DFT results

Calculations on alpha-gallium oxide with GGA-PBEsol yield a unit cell volume (hexagonal axes) of 291.8 Å³ and a number of atoms in the cell of 30.

With CHGNet 0.3.0 (machine-learned potential), we obtain for PbFCl-type BaFI a volume of the unit cell of 184.2 Å³ and a number of formula units Z of 2.

With SevenNet-l3i5 (machine-learned potential), we obtain for Co3IrPt [R3m, #160] a cell volume V (hexagonal axes, 15 atoms) of 194.6 Å³.

With PBE+D3, we obtain for orthorhombic arsenic a cell volume V of 187.5 Å³ and a number of atoms in the cell of 8.